Nb6Mo5Cu (space group #71) | DFT-r2SCAN | absorption cross section per particle volume (C_abs/V) for a small sphere immersed in water, 400 to 700 nm: 11 μm²/μm³ | absorption cross section per particle volume (C_abs/V) for a small sphere immersed in water, 700 to 1350 nm: 2.9 μm²/μm³
Gd3IO8 (space group #63), 155Gd Mössbauer spectrum | DFT-r2SCAN | average isomer shift relative to the SmPd3 source: 0.56 mm/s
cubic NaCl (100)/cubic Ge (100) junction | r²SCAN+rVV10 | work of interfacial separation: 0.374 J/m^2 | closest atomic contact across the interface: 2.91 Å | interface dipole potential: -1.59 eV
La6P2Te3Se (space group C2/m) | r²SCAN+rVV10 | main component Vzz of the EFG tensor at P: 0.34 ×10²¹ V/m² | EFG asymmetry parameter η at the P site: 0.22 | main component Vzz of the EFG tensor at Se: 0.32 ×10²¹ V/m² | EFG asymmetry parameter η at the Se site: 0.69
cubic InSb (110)/orthorhombic CdP2 (010) heterojunction | r²SCAN+rVV10 with HSE06 band edges | valence band offset (InSb relative to CdP2): 0.0411 eV | conduction band offset (InSb relative to CdP2): -1.99 eV
Ba2PtZn (space group #38) | DFT-PBEsol | V/N: 31.1 Å³ per atom
C2H5LiS (lithium ethanethiolate) (space group #14) | r²SCAN+rVV10 shifted to the HSE06 gap | long-wavelength refractive index: 1.68 | electronic part of the relative permittivity (εel): 2.84 | refractive index n (λ = 589 nm): 1.71 | Δn(λ → ∞): 0.064 | optical anisotropy Δn (589 nm): 0.071 | Abbe number: 35
NdOCl (neodymium oxychloride) (space group #129) | PBE0 (remark: 4f moments left out) | magnetic moment per atom: 0.00 Bohr magnetons per atom
Ba3B6O11F2 (space group #4) | DFT-r2SCAN | C46: 12.0 GPa
Li2S (space group Pnma) | DFT-PBEsol | GH: 25.26 GPa | Hill-averaged Young's modulus: 63.52 GPa | energy relative to the Fm-3m phase: 42.90 meV atom⁻¹ | Voigt-Reuss-Hill Poisson ratio ν_VRH: 0.257 | longitudinal wave velocity of the polycrystalline aggregate: 6.529 km s⁻¹
CaSn2S5 (space group Pmmn), sheet, 1 layer | rVV10 | enthalpy of formation: -0.81 eV/atom
PdGeS3 (space group #12) | r²SCAN+rVV10 | occupation n_4d per Pd atom: 8.9 | normalized first moment of the occupied Pd 4d projected density of states about the VBM: -2.39 eV | occupation n_4s per Ge atom: 1.2 | normalized first moment of the occupied Ge 4s projected density of states about the VBM: -10.19 eV | occupation n_4p per Ge atom: 2.2 | occupation n_3p per S atom: 4.4
polar orthorhombic ZrO2 (210)/monoclinic BiO2 (100) junction | r²SCAN+rVV10 | work of interfacial separation: 1.17 J/m^2 | closest atomic contact across the interface: 2.07 Å | interface dipole potential: 1.12 eV
Ag3TaSe2S2 (space group #35) | r²SCAN+rVV10 | one-dimensional r.m.s. amplitude of vibration of silver atoms at 0 K: 0.054 Å | one-dimensional r.m.s. amplitude of vibration of tantalum atoms at 0 K: 0.034 Å | one-dimensional r.m.s. amplitude of vibration of selenium atoms at 0 K: 0.047 Å | one-dimensional r.m.s. amplitude of vibration of sulfur atoms at 0 K: 0.054 Å
amorphous Hf24.6Zr6.7La2.4O66.3 | r²SCAN+rVV10 (remark: a learned potential made the glass) | material density: 8.306 g/cm^3 | E: 139.977 GPa | average cation coordination: 6.397 | average bond length: 2.143 Å | formation energy per atom (E_form): -3.721 eV/atom
C18H34MnN4O14 (space group #2) | r²SCAN+SOC | magnetic polarization J (spin only): 0.09 T
Zn2InTaN4 (space group #31), T = 600 K | DFT-r2SCAN | cutoff frequency for 50% of the phonon heat transport: 60 cm^-1 | cutoff frequency for 90% of the phonon heat transport: 150 cm^-1
Sr6AsN2I3 (space group C2/m) | r²SCAN+rVV10 | computed bandgap energy: 2.03 eV
Ca2Au7Ge (space group P-4m2) | DFT-r2SCAN | energy width ΔE of the hyperbolic window: 0.00 eV | absorptive part ε2 of the interband dielectric function averaged from 800 to 2500 nm: 47
chalcopyrite silver aluminum sulfide, 1.5 GPa | AM05 (remark: without LO-TO splitting) | highest Γ-point phonon frequency: 443 cm^-1
Sc2Mg2Cu2AuZn (space group #115) | DFT-r2SCAN | absorptive part ε2 of the interband dielectric function averaged from 800 to 2500 nm: 36
amorphous silicon-nitrogen-oxygen-hydrogen (62 at.% Si, 7 at.% N, 7 at.% O and 24 at.% H, mass density 2.322 g cm⁻³) | r²SCAN+rVV10 (remark: a learned potential made the glass; this method failed its lab check; its conductivities tend to be low) | kAF (T = 300 K): 0.625 W m⁻¹ K⁻¹ | α(300 K): 0.336 mm²/s
LaCo2Cu (space group #166) | DFT-r2SCAN | energy width ΔE of the hyperbolic window: 0.00 eV | absorptive part ε2 of the interband dielectric function averaged from 800 to 2500 nm: 38
AlCrRhO6 (space group #102) | DFT-HSE06 | computed bandgap energy: 0.21 eV